Simulation summary

## In$_{3}$S$_{4}$Si (I-43m, #217)
r2SCAN results
net magnetic moment per formula unit: 0.00 μB

## AlGaMgTe$_{4}$ (I-4, #82)
r2SCAN results
magnetic moment per formula unit: 0.00 μB

## LaAu3In4 (P4/mmm)
r²SCAN+rVV10 results
total spin moment per formula unit: 0.00 μB

## BGO (I-43d, #220)
r2SCAN results
magnetic moment per formula unit: 0.00 μB

## MnFe2Pd4Co5 (Pmm2)
vdW-DF-C09 results
remark: another spin order may be lower
magnetic moment: 17.81 μB per formula unit

## AuF$_{2}$Na (R-3m, #166)
r2SCAN results
total magnetic moment per formula unit: 0.00 μB

## calcium iridate (P2$_{1}$/m, #11)
r2SCAN results
net moment: 1.0 μB per formula unit

## AlInN$_{2}$ (Pna2$_{1}$, #33)
r2SCAN results
total magnetic moment per formula unit: 0.00 μB

## Ag$_{24}$S$_{32}$Sb$_{7}$V (Cm, #8)
r²SCANh results
magnetic moment: 0.00 μB/formula unit

## MnCoFe6Ni16 (Cmmm)
r2SCAN results
remark: another spin order may be lower
magnetic moment: 34.45 μB/formula unit

## C$_{3}$Cr$_{2}$Hf$_{2}$ (C2/m, #12)
r2SCAN results
net moment: 0.00 μB/formula unit

## AgFeNi$_{2}$ (R-3m, #166)
HSE06 results
remark: another spin order may be lower
total spin moment per formula unit: 4.96 μB

## fergusonite LuNbO4 (C2/c)
PBEsol results
net magnetic moment: 0.00 μB/formula unit

## Au$_{5}$Mn (Cmmm, #65)
HSE06 results
remark: other calculations of this phase find no net moment
total spin moment per formula unit: 4.71 μB

## barium fluorozirconate (R-3, #148)
PBE results
net magnetic moment: 0.00 μB per formula unit

## Co$_{3}$Si (I4/mcm, #140)
r2SCAN results
total magnetic moment: 3.19 μB/formula unit

## half-Heusler PtSbTi
LDA results
magnetic moment: 0.86 μB per formula unit

## IMnNi (P-3m1, #164)
r²SCAN+rVV10 results
remark: the magnetic order is undecided
magnetic moment: 5.00 μB/formula unit

## CoPd$_{7}$ (Fm-3m, #225)
HSE06 results
remark: doubtful
total spin moment: 4.88 μB per formula unit

## silver(I) selenide (I4$_{1}$/amd, #141)
HSE06 results
magnetic moment: 0.00 μB/formula unit

## Be$_{4}$Si$_{2}$Ti$_{3}$W$_{3}$ (Amm2, #38)
r2SCAN results
total spin moment: 0.00 μB/formula unit

## B2 HfPt
r2SCAN results
net magnetic moment: 0.00 μB per formula unit

## magnesium hafnate (R3c, #161)
r2SCAN results
net magnetic moment: 0.00 μB per formula unit

## Ag$_{2}$Co$_{6}$FeNi (Amm2, #38)
PBEsol results
remark: another spin order may be lower
magnetic moment per formula unit: 13.03 μB